DFT results

Ca8AsP3I4 (space group R-3m), Mn on Ca's site, site 18h at 0.16 0.84 0.6 by HSE -> (1+/0) level relative to the valence band maximum 0.09 eV, (1+/0) level's depth below the conduction band minimum 2.18 eV
K3B6O10Br (space group R3m), O vacancy, site 3a at 0 0 0.66 by r2SCAN with HSE06 band edges (remark: further charges may be stable) -> (2+/1+) level relative to the valence band maximum 3.14 eV, (2+/1+) level's depth below the conduction band minimum 3.52 eV, (1+/0) level relative to the valence band maximum 3.14 eV, (1+/0) level's depth below the conduction band minimum 3.51 eV
orthorhombic WMg$_3$N$_4$ (space group Pmn2$_1$, #31), point defect Mg$_{W}$ by HSE -> (3+/2+) level relative to the valence band maximum 0.58 eV, (3+/2+) level's depth below the conduction band minimum 4.25 eV, (1-/2-) level relative to the valence band maximum 2.46 eV, (1-/2-) level's depth below the conduction band minimum 2.37 eV, (2-/3-) level relative to the valence band maximum 2.79 eV, (2-/3-) level's depth below the conduction band minimum 2.04 eV
rhombohedral NdKS$_2$ (space group R-3m, #166), point defect K$_{i}$ by r2SCAN+rVV10 with HSE06 band edges (remark: 4f levels left out) -> (1+/0) level relative to the valence band maximum 3.07 eV, (1+/0) level's depth below the conduction band minimum 0.06 eV
rhombohedral AlInSb$_2$ (space group R3m, #160), point defect H$_{i}$ by HSE -> (1+/1-) level relative to the valence band maximum 0.48 eV, (1+/1-) level's depth below the conduction band minimum 0.68 eV
monoclinic GaCdCuS$_3$ (space group Cm, #8), point defect V$_{Cu}$ by r2SCAN with HSE06 band edges (remark: further charges may be stable) -> (0/1-) level relative to the valence band maximum 0.19 eV, (0/1-) level's depth below the conduction band minimum 1.23 eV
monoclinic ZrO$_2$, (N$_{O}$–La$_{Zr}$) defect complex by HSE (remark: the host may rearrange around La_Zr–N_O(+4)) -> (4+/3+) level relative to the valence band maximum 1.11 eV, (4+/3+) level's depth below the conduction band minimum 4.10 eV
triclinic Zr$_3$Y$_4$O$_{12}$ (space group P-1, #2), point defect Zr$_{Y}$, 2i Wyckoff site with reduced coordinates (0.39, 0.7, 0.87) by r2SCAN with HSE06 band edges (remark: further charges may be stable) -> (1+/0) level relative to the valence band maximum 5.02 eV, (1+/0) level's depth below the conduction band minimum 0.81 eV, (0/2-) level relative to the valence band maximum 5.25 eV, (0/2-) level's depth below the conduction band minimum 0.58 eV, (2-/3-) level relative to the valence band maximum 5.32 eV, (2-/3-) level's depth below the conduction band minimum 0.50 eV
orthorhombic SrVO$_5$SeF (space group Pbca, #61), point defect S$_{F}$ by r2SCAN with HSE06 band edges (remark: further charges may be stable) -> (1+/1-) level relative to the valence band maximum 2.41 eV, (1+/1-) level's depth below the conduction band minimum 2.08 eV
tetragonal GaIr$_2$Nb$_2$Sb (space group I-42d, #122), point defect Sn$_{Sb}$ by r2SCAN with HSE06 band edges -> (0/1-) level relative to the valence band maximum 0.01 eV, (0/1-) level's depth below the conduction band minimum 0.97 eV
tetragonal TaLuO$_4$ (space group I4$_1$/a, #88), point defect Ta$_{Lu}$ by HSE (remark: further charges may be stable) -> (2+/1+) level relative to the valence band maximum 4.40 eV, (2+/1+) level's depth below the conduction band minimum 1.61 eV, (1+/0) level relative to the valence band maximum 5.28 eV, (1+/0) level's depth below the conduction band minimum 0.73 eV
orthorhombic CuLuSrS$_3$ (space group Cmcm, #63), point defect Li$_{Sr}$ by r2SCAN with HSE06 band edges -> (0/1-) level relative to the valence band maximum 0.05 eV, (0/1-) level's depth below the conduction band minimum 2.22 eV
monoclinic NaCaSiO$_4$H (space group P2$_1$, #4), point defect N$_{O}$, site 2a: 0.29 0.69 0.29 by r2SCAN with HSE06 band edges -> (2+/1+) level relative to the valence band maximum 0.91 eV, (2+/1+) level's depth below the conduction band minimum 5.39 eV, (1+/0) level relative to the valence band maximum 2.08 eV, (1+/0) level's depth below the conduction band minimum 4.21 eV, (0/1-) level relative to the valence band maximum 2.31 eV, (0/1-) level's depth below the conduction band minimum 3.98 eV
monoclinic Ba$_3$As$_2$P$_4$O$_{16}$ (space group C2/c, #15), point defect H$_{i}$ by DD-RSH-CAM (remark: further charges may be stable) -> (1+/1-) level relative to the valence band maximum 5.00 eV, (1+/1-) level's depth below the conduction band minimum 3.39 eV
orthorhombic Dy$_2$OS$_2$ (space group Pnma, #62), point defect S$_{O}$ by HSE (remark: 4f levels left out) -> (2+/0) level relative to the valence band maximum 1.05 eV, (2+/0) level's depth below the conduction band minimum 2.08 eV
cubic Y$_2$O$_3$, (V$_{Y}$–F$_{O}$) defect complex by PBE0 (remark: the host may rearrange around F_O–v_Y(+1)) -> (1+/2-) level relative to the valence band maximum 1.98 eV
gamma-Ca$_2$GeO$_4$, point defect N$_{O}$, Wyck. 4c, x/a = 0.41, y/b = 0.25, z/c = 0.26 by HSE -> (3+/2+) level relative to the valence band maximum 0.74 eV, (3+/2+) level's depth below the conduction band minimum 4.74 eV, (2+/0) level relative to the valence band maximum 1.49 eV, (2+/0) level's depth below the conduction band minimum 3.99 eV, (0/1-) level relative to the valence band maximum 2.83 eV, (0/1-) level's depth below the conduction band minimum 2.65 eV
FeSe2 (space group Pa-3), I on Se's site by r2SCAN with HSE06 band edges -> (1+/0) level relative to the valence band maximum 1.57 eV, (1+/0) level's depth below the conduction band minimum 0.01 eV
tetragonal BiCa$_2$SrN (space group P4/mmm, #123), point defect La$_{Ca}$ by HSE -> (1+/0) level relative to the valence band maximum 0.83 eV, (1+/0) level's depth below the conduction band minimum 0.00 eV
chalcopyrite-type ZnGeP$_2$, point defect P$_{i}$ by r2SCAN with HSE06 band edges -> (1+/0) level relative to the valence band maximum 0.89 eV, (1+/0) level's depth below the conduction band minimum 1.00 eV, (0/1-) level relative to the valence band maximum 1.00 eV, (0/1-) level's depth below the conduction band minimum 0.89 eV
amorphous La2O3, Ce on La's site, mean over sites by HSE (remark: this method failed its lab check; a learned potential made the glass; the carrier often lies away from the defect) -> (0/1-) level relative to the valence band maximum 4.12 eV, (0/1-) level's depth below the conduction band minimum 0.64 eV
orthorhombic SiB$_3$ (space group Imma, #74), point defect V$_{Si}$, 8h position, fractional coordinates 0, 0.15, 0.0 by r2SCAN with HSE06 band edges (remark: further charges may be stable) -> (0/1-) level relative to the valence band maximum 1.51 eV, (0/1-) level's depth below the conduction band minimum 0.66 eV
tetragonal CaLi$_2$GeO$_4$ (space group I-42m, #121), point defect Li$_{Ge}$ by r2SCAN with HSE06 band edges -> (3+/2+) level relative to the valence band maximum 0.42 eV, (3+/2+) level's depth below the conduction band minimum 5.76 eV, (0/1-) level relative to the valence band maximum 2.04 eV, (0/1-) level's depth below the conduction band minimum 4.13 eV, (2-/3-) level relative to the valence band maximum 3.71 eV, (2-/3-) level's depth below the conduction band minimum 2.46 eV
non-crystalline O$_{75}$W$_{25}$, point defect Mo$_{W}$, mean of the individual site values by r²SCAN (remark: the same calculation in HSE06 failed its lab check; a learned potential made the glass) -> (1+/0) level relative to the valence band maximum 0.08 eV, (0/1-) level relative to the valence band maximum 2.54 eV, (1-/2-) level relative to the valence band maximum 2.76 eV, (0/2-) level relative to the valence band maximum 2.65 eV
polar orthorhombic HfO$_2$ (space group Pca2$_1$, #29), (Si$_{Hf}$–La$_{Hf}$) defect complex by HSE (remark: some electrons of La_Hf–Si_Hf(-3) may be the host's own) -> (1-/3-) level relative to the valence band maximum 5.32 eV, (1-/3-) level's depth below the conduction band minimum 0.77 eV
PdSeO3 (space group C2/m), Cl on O's site, site 4i at 0.11 0 0.87 by HSE -> (1+/0) level relative to the valence band maximum 1.24 eV, (1+/0) level's depth below the conduction band minimum 0.95 eV
tetragonal ThNI (space group P4/nmm, #129), point defect N$_{i}$ by HSE (remark: further charges may be stable) -> (3+/1+) level relative to the valence band maximum 1.07 eV, (3+/1+) level's depth below the conduction band minimum 2.64 eV, (1+/1-) level relative to the valence band maximum 1.39 eV, (1+/1-) level's depth below the conduction band minimum 2.32 eV, (1-/3-) level relative to the valence band maximum 3.46 eV, (1-/3-) level's depth below the conduction band minimum 0.25 eV
tetragonal AgYTe$_2$ (space group P-42$_1$m, #113), point defect V$_{Ag}$ by r2SCAN+rVV10 with HSE06 band edges -> (0/1-) level relative to the valence band maximum 0.02 eV, (0/1-) level's depth below the conduction band minimum 1.43 eV
cuprite-type Ag$_2$O, point defect Li$_{i}$ by r2SCAN with HSE06 band edges -> (1+/0) level relative to the valence band maximum 0.99 eV, (1+/0) level's depth below the conduction band minimum 0.15 eV
trigonal SrAs$_2$O$_6$ (space group P-31m, #162), point defect Li$_{Sr}$ by HSE -> (1+/1-) level relative to the valence band maximum 1.26 eV, (1+/1-) level's depth below the conduction band minimum 4.33 eV
monoclinic Ti$_2$La$_2$O$_7$ (space group P2$_1$, #4), point defect La$_{i}$ by r2SCAN with HSE06 band edges (remark: further charges may be stable) -> (3+/2+) level relative to the valence band maximum 3.80 eV, (3+/2+) level's depth below the conduction band minimum 0.68 eV
monoclinic Ti$_2$BaF$_{10}$ (space group C2/c, #15), point defect Ho$_{Ba}$ by HSE (remark: further charges may be stable; 4f levels left out) -> (1+/0) level relative to the valence band maximum 5.07 eV, (1+/0) level's depth below the conduction band minimum 1.13 eV